Simulation summary

the RPA on formation and cohesion (on r²SCAN's orbitals) gives monoclinic Al2Si2O7 (space group C2/c) an E_coh (RPA) of 6.17 eV/atom and a RPA-calculated E_form of -3.21 eV/atom. Measurements on Al2Si2O7 (phase not stated) find a formation enthalpy of -767.5 kcal/mol (298 K).